Calculated properties

Y-Sc-Ni-Al compound YScNi2Al (space group Imm2), (011) face, top layer Sc, then Ni and, on the other side, top layer Y, then Ni / r²SCAN / average surface energy 1.45 J/m² / directionally averaged mean tensile surface stress f 1.6 N/m
silver copper fluoride Ag4Cu3F10 (space group I4/mmm), (103) face, top layer CuF, then F and Ag and, on the other side, top layer F, then Ag / r²SCAN / average surface energy 0.44 J/m² / directionally averaged mean tensile surface stress f 0.0 N/m